According to DFT-PBEsol, Pd4NiPt (P1) (remark: doubtful: the cell and its end members may not have kept one structure) has an E_mix (ref. Pd2Ni and Pd2Pt, both C2/m) of 23.15 meV per atom.